## orthorhombic thallium silver strontium chloride (Tl2AgSrCl5) (Cmc21, No. 36)
r2SCAN+rVV10 results
energy above the hull (EAH): 36 meV/atom
cohesive energy per atom: 3.46 eV/atom
D_calc: 5.13 g/cm³
SOC-corrected formation energy: -1.598 eV/atom

## AgPtAsS2 (Cmc21), holes
HSE06 + SOC results
maximum PF/τ at 300 K: 3.7 ×10¹⁰ W/(m K² s)
maximum PF/τ at 600 K: 11 ×10¹⁰ W/(m K² s)
maximum PF/τ at 900 K: 21 ×10¹⁰ W/(m K² s)

## rhombohedral Cs2AlTe3O12 (R-3m, No. 166)
DFT (r2SCAN) results
5p-projected electron count per Cs site in the occupied bands: 6.0
centre of gravity of the occupied Cs 5p states with respect to the Fermi energy: -5.54 eV
3p-projected electron count per Al site in the occupied bands: 0.7
centre of gravity of the occupied Al 3p states with respect to the Fermi energy: -4.38 eV
5s-projected electron count per Te site in the occupied bands: 0.7
centre of gravity of the occupied Te 5s states with respect to the Fermi energy: -9.94 eV

## monoclinic bismuth magnesium cobalt oxide (Bi2MgCoO6) (P21/c, No. 14)
r2SCAN+U results
formation energy: -1.56 eV/atom

## monoclinic yttrium scandium sulfide (Y3ScS6) (P21/m, No. 11), negative charge carriers (e⁻)
HSE06 + SOC results
thermopower at 300 K for a doping level of 1e+18 cm⁻³: -479 μV K⁻¹
thermopower at 300 K for a doping level of 1e+19 cm⁻³: -283 μV K⁻¹
thermopower at 300 K for a doping level of 1e+20 cm⁻³: -111 μV K⁻¹
thermopower at 300 K for a doping level of 1e+21 cm⁻³: -18 μV K⁻¹

## tetragonal InSbTe2 (P4/mmm, No. 123)
hybrid DFT (HSE06) results
calculated electronic band gap: 0.00 eV

## monoclinic K3HBrCl (P21/m, No. 11)
hybrid DFT (HSE06) results
calculated electronic band gap: 4.75 eV

## monoclinic CaNiCoO(PO4)2 (Pm, No. 6)
r2SCAN+U results
energy above the hull (EAH): 73 meV/atom
D_calc: 3.68 g/cm³

## Cd4CrPaO8 (R3m)
r2SCAN+U results
Cr-projected spin moment magnitude from a calculation with spin-orbit coupling: 2.43 Bohr magnetons

## Cd3HgSTe3 (P3m1)
DFT (r2SCAN) results
lowest Γ-point phonon frequency excluding acoustic modes (imaginary reported as negative): 19.04 1/cm

## monoclinic cesium antimonide (CsSb) (P21/c, No. 14)
r2SCAN+rVV10 results
net magnetization: 0.00 Bohr magnetons per atom

## rhombohedral intermetallic Co5Pd2Ni (R3m, No. 160)
DFT-PBEsol results
DOS spin polarization near E_F: -68.35 %
largest on-site spin moment: 1.815 Bohr magnetons

## tetragonal CrGeSbO6 (P42nm, No. 102)
r2SCAN+U results
modulus of elasticity in shear: 128 GPa
modulus of elasticity: 324 GPa
Poisson ratio (ν): 0.27
D_calc: 6.15 g/cm³
K: 229 GPa
A^U: 1.3

## wurtzite AlN (P63mc), interstitial Ni
DD-RSH-CAM results
transition level ε(2+/+) measured from the VBM: 3.31 eV
transition level ε(2+/+) measured down from the CBM: 3.16 eV
transition level ε(+/0) measured from the VBM: 5.02 eV
transition level ε(+/0) measured down from the CBM: 1.45 eV
transition level ε(0/−) measured from the VBM: 6.44 eV
transition level ε(0/−) measured down from the CBM: 0.03 eV

## hexagonal intermetallic CaIr (P63/mmc, No. 194)
DFT (r2SCAN) results
density of states at the Fermi level: 0.26 per eV per atom

## tetragonal niobium nickel germanide (NbNi4Ge2) (P42/mnm, No. 136)
DFT (r2SCAN) results
density of states at the Fermi level: 0.77 per eV per atom

## tetragonal magnesium platinum phosphide (MgPt5P) (P4/mmm, No. 123), Mg–Pt antisite pair, charge: 0
DFT (r2SCAN) results
antisite pair formation energy (nearby sites): 2.33 eV

## orthorhombic thallium silver selenide (TlAgSe) (Pnma, No. 62)
r2SCAN+rVV10 results
B_0: 52 GPa

## trigonal lithium dysprosium antimonide (Li3DySb2) (P-3m1, No. 164), dysprosium vacancy (V_Dy), at the defect's most favorable μ limit
r2SCAN with HSE06 band edges results
remark: further charges may be stable
ΔH_f (E_F = E_VBM + E_g/2): 1.10 eV

## monoclinic CH4EuNaO7P2 (P21/c, No. 14)
r2SCAN+rVV10 results
hole effective density of states (Nv) at 300 K: 1.1e+21 per cm³
splitting between the top valence band and the next same-spin band: 0.00 eV
E_VBM − E_VBM(opposite spin): 0.11 eV

## amorphous Si73Al27 oxynitride with 64% N
r2SCAN with HSE06's shift results
remark: a learned potential made the glass
calculated Tauc-plot optical bandgap: 5.04 eV
n (λ = 633 nm): 1.889

## tetragonal zirconium telluride (Zr3Te) (I-4, No. 82)
DFT (r2SCAN) results
square root of the per-axis mean-square displacement (MSD) of Zr at 0 K: 0.038 Å
square root of the per-axis mean-square displacement (MSD) of Te at 0 K: 0.035 Å

## monoclinic Tl4SiS4 (Cc, No. 9), (010)-oriented surface
r2SCAN+rVV10 results
E_surf: 0.28 J m⁻²

## NaCuMnTe2 (P3m1)
r2SCAN+rVV10 shifted to the HSE06 gap results
long-wavelength limit of the optical refractive index n_∞: 2.64
optical permittivity ε_opt: 6.97
589 nm refractive index: 3.08
Δn(λ → ∞): 0.067
birefringence value (Δn) at λ = 589 nm: 0.246
E_onset (direct absorption, α = 1/μm): 2.08 eV